Simulation summary

Q: What does r²SCAN+rVV10 give for monoclinic Ga₂O₃(100) with an orthorhombic Ba₂In₂O₅(100) overlayer?
A: The d_min (film–substrate) is 1.85 Å.

Q: What does HSE give for Sn3SSeTe (space group I4mm)?
A: The calculated bandgap energy is 0.37 eV.

Task: estimate the r²SCAN result for TiCr (space group P63/mmc).
Answer: maximum ρλ over the transport axes 94.4 ×10⁻¹⁶ Ω m²

Q: What does r²SCAN+U give for the (041) surface of Sr3Fe2O5 (space group Cmmm) (ending in half a plane of O over SrO, from the bulk band edges)?
A: The surface ionization potential (IP) is 3.51 eV.